Computed values

With r2SCAN+rVV10, we obtain for Ac4SiS3 (I4/mmm) an electronic density of states N(E_F) with SO coupling of 0.37 per eV per atom. With r2SCAN+D3(BJ)-ATM, we obtain for Hg5SeTe4 (#160) a volume per atom of 33.8 Å^3/atom. With PET-OMat-S (machine-learned potential), we obtain for LaTi2Ga4 (#139) a formation energy per atom of -0.50 eV/atom. Calculations on Rh2O3(II)-type Fe2O3 (#60) with DFT (r2SCAN) yield a highest magnetic moment on any atom of 3.72 Bohr magnetons, a magnetization of 0.00 T and an energy of the lowest non-ferromagnetic order relative to the ferromagnetic state of -346 meV per magnetic atom. Experiment gives Fe2O3 (maghemite (γ)) a saturation magnetisation of 0.528 T. Experiment gives Fe2O3 (α, corundum, R-3c) an ordered moment of 5 μB (for Fe). With DFT (r2SCAN), we obtain for La6SbO12 (R-3) a ρ of 6.20 g/cm³. With DFT (r2SCAN), we obtain for SrIrPtAl5 (#44) an avg. Bader vol. (Sr) of 19.0 Å^3, an avg. Bader vol. (Ir) of 40.7 Å^3, an avg. Bader vol. (Pt) of 39.0 Å^3 and an avg. Bader vol. (Al) of 10.7 Å^3. With r2SCAN+rVV10, we obtain for C38H38O4 (#2) a number of 2p electrons per carbon atom in filled states of 2.8, a DOS-weighted average of E − E_VBM over occupied C 2p states of -4.70 eV, a number of 1s electrons per hydrogen atom in filled states of 0.7, a DOS-weighted average of E − E_VBM over occupied H 1s states of -5.45 eV, a number of 2p electrons per oxygen atom in filled states of 4.7 and a DOS-weighted average of E − E_VBM over occupied O 2p states of -4.18 eV. Calculations on the (331) surface of RuN (F-43m) with DFT (r2SCAN) yield a surface energy σ of 1.13 J m⁻².